Simulation summary

Pb4Cd2Te5Se (space group C2/m) | r²SCAN | shortest bond length from Pb to its first coordination sphere 3.035 angstrom | maximum distance from Pb to its first-shell neighbors 3.352 angstrom